DFT (r2SCAN) predicts that GeV2O4F2 (space group Pnma) has a magnetic ordering temperature in the mean-field approximation of 193 K, a Curie-Weiss temperature θCW of -118 K and a spin-wave velocity along the fastest direction of 16 km s⁻¹.
DFT (r2SCAN) gives Ba2CoCuN (space group P4/mmm) a magnetic ordering temperature in the mean-field approximation of 1100 K, a Curie-Weiss temperature θCW of -907 K, an energy width of the spin-wave spectrum of 601 meV and a spin-wave velocity along the fastest direction of 310 km s⁻¹.